Computed values

VNi3Te4 [P-43m, No. 215]
functional: r2SCAN meta-GGA
cell volume V (8 atoms): 186.2 Å³
volume per atom: 23.28 Å³

TaYO4 [P-4m2, No. 115]
functional: DFT (PBE)
cell volume V (6 atoms): 70.09 Å³
volume per atom: 11.68 Å³

TiSc2N3 [Immm, No. 71]
functional: DFT (PBE)
cell volume V: 129.2 Å³
number of atoms in the cell: 12

PbTaCSn [P3m1, No. 156]
functional: PW91
cell volume V (4 atoms): 89.40 Å³
volume per atom: 22.35 Å³